Calculated properties

## AlPdRh2Si2 [P2_12_12_1]
r2SCAN results
cell volume: 321.8 Å³
number of atoms in the cell: 24